DFT results

[DFT (LDA)] AlBN2 [Cm, monoclinic], under biaxial strain of -1% in the (001) plane: E_strain = 3.013 meV atom⁻¹, average of the two in-plane principal stresses (tension taken as positive) = -5.620 GPa
[AMSET (r2SCAN's bands fitted to HSE06's, with spin-orbit coupling)] AlZn2CuS4 [I-4, tetragonal], temperature: 300, bands: hse06, carriers: holes, doping: 19: hole mobility at 300 K (AMSET) = 30 cm2/V·s, AMSET-calculated p-type mobility at 300 K along the axis with the second-highest mobility = 32 cm2/V·s, ratio of POP to total scattering rate for holes in the pristine crystal at T = 300 K = 93 %, hole POP scattering rate at 300 K (undoped crystal) = 55.2 per ps, AMSET-calculated mobility at 300 K for a hole concentration of 10¹⁹ cm⁻³ = 21 cm2/V·s, electrical conductivity σ computed with AMSET for 10¹⁹ cm⁻³ hole doping at 300 K = 34 S/cm